Simulation summary

We ran DFT-r2SCAN on ReRu₃Co₂ (space group Amm2) (on the lattice of MnRu3Co2) and found that its density of states within about 0.2 eV of the Fermi level is 0.884 states/eV per atom. When μ-Nb₆Fe₇ is calculated with DFT-r2SCAN, the shear modulus is 90.8 GPa, the Young's modulus is 232 GPa, the Poisson ratio is 0.28, the density is 8.37 g/cm³, the hydrostatic bulk modulus is 175 GPa and the universal anisotropy index is 0.12. When Mg₂In₂S₃Te₂ (space group P3̄m1) is calculated with MACE-MPA-0+D3(BJ) (machine-learned potential), the formation energy is -0.8 eV per atom. When the (110) surface plane of Zn₄B₆O₁₂Te (space group I4̄3m) (half a layer of B termination above 2 O, from the bulk band edges) is calculated with DFT-HSE06, the surface electron affinity is 1.9 eV. We ran r²SCAN+U on Sr4CoNbO8 (space group Cmmm) and found that its formation energy is -2.9 eV per atom. We ran r²SCAN+U on MnB4O7 (space group Cmcm) (at 300 K) and found that its frequency below which heat is carried in 100 nm grains (50%) is 138 cm-1 and its frequency below which heat is carried in 100 nm grains (90%) is 431 cm-1. When AgGaCr₄Se₈ (space group F4̄3m) is calculated with DFT-r2SCAN, the magnetisation is 0.46 T. When PrTiN₂ (space group Pmmn) is calculated with DFT-r2SCAN, the volume is 14 Å³ per atom.